DFT results

According to DFT-PBEsol, Ir2 Li1 Na1 Sn2 Ti2 [P4̄m2, no. 115] has a conventional cell volume (8 atoms) of 126.8 Å³.

At the DFT-r2SCAN level, Ir7Cd [Immm] shows a unit cell volume of 234.7 Å³ and a number of atoms in the cell of 16.

At the r²SCAN+rVV10 level, TeSeO4 [P21] shows a cell volume V of 168.8 Å³ and a number of atoms in the cell of 12.

According to DFT-PBEsol, As1 Ga2 In1 Sb2 [I4̄m2, no. 119] has a unit-cell volume (12 atoms) of 341.4 Å³.